Computed values

Compound; Symmetry; Functional; Result
Mg8SiGe3; Pm-3m; PET-OMAD-S (machine-learned potential); volume of the unit cell (12 atoms) 256.0 Å³
ZnCo2HfO6; C2; r2SCAN+U; "unit-cell volume 1702 Å³; number of atoms in the cell 160; volume per atom 10.64 Å³"
CsLuC2O6; C2/c; PBE+D3(BJ); "volume of the unit cell 617.0 Å³; number of formula units Z 4"
ZnGa2SiO6; P2_1/c; r²SCAN; "unit-cell volume 407.2 Å³; number of formula units Z 4"
LiY7Cu16O32; P2; HSE; volume of the conventional unit cell (56 atoms) 603.7 Å³
HgAsAlSeTe3; P1; r²SCAN; "unit cell volume 226.6 Å³; number of formula units Z 1"
YGaN2; P-4m2; GGA-PBEsol; "unit cell volume 57.75 Å³; number of atoms in the cell 4; volume per atom 14.44 Å³"
TmNiP; F-43m; GGA-PBEsol; unit cell volume (Z = 4) 200.5 Å³
BaCaAu4; P6/mmm; r²SCAN; unit cell volume (6 atoms) 152.5 Å³
SbInO3; R3c; MACE-MPA-0 (machine-learned potential); "unit cell volume (hexagonal axes) 480.7 Å³; number of formula units Z 6"
ScInN2; Pmn2_1; r²SCAN; "volume of the unit cell 120.5 Å³; number of formula units Z 2"
CaSO4·2H2O gypsum; -; r2SCAN+rVV10; unit-cell volume (Z = 4) 478.1 Å³
HgAlSF; P3m1; PET-MAD-S 1.6+D3(BJ) (machine-learned potential); "conventional cell volume 92.07 Å³; number of formula units Z 1; volume per atom 23.02 Å³"
Ge5SSe3Te; R3m; HSE; "unit cell volume (hexagonal axes, 30 atoms) 709.3 Å³; volume per atom 23.64 Å³"
Rh2CuSi; Fm-3m; GGA-PBEsol; "conventional cell volume 197.6 Å³; number of formula units Z 4"
Pb3SnSeSTe2; Cm; r²SCAN; unit cell volume (Z = 2) 498.4 Å³
YNbO4; P2/c; GGA-PBEsol; "cell volume V 144.2 Å³; number of formula units Z 2"
PdNiSi2; Pmn2_1; PET-OMAD-S (machine-learned potential); unit cell volume (8 atoms) 106.2 Å³
RhAsS; P2_13; PET-OMAD-S (machine-learned potential); cell volume V (12 atoms) 191.4 Å³
Mg3S2Se; Cm; GGA-PBEsol; "volume of the conventional unit cell (24 atoms) 568.0 Å³; volume per atom 23.66 Å³"
Cs2Pt4Ge3Si; Cmcm; r²SCAN; conventional cell volume (40 atoms) 1048 Å³
NaPbMnH6; F-43m; GGA-PBEsol; "volume of the unit cell 367.8 Å³; number of formula units Z 4"
K2CaZnSTe2; Cm; PBEsol+D3(BJ); unit cell volume (14 atoms) 423.0 Å³
Sr2Pd3Bi2; C2/m; r2SCAN+rVV10; "conventional cell volume (Z = 2) 342.6 Å³; volume per atom 24.47 Å³"